{"compound": "PtTlBi", "space_group": "F-43m", "system": "(110) surface", "method": "r2SCAN+rVV10", "surface energy [J m-2]": 0.67}
{"compound": "Ag1 Cl6 Mn2", "space_group": "P-31m, No. 162", "method": "HSE", "calculated single-spin-channel band gap [eV]": 4.97}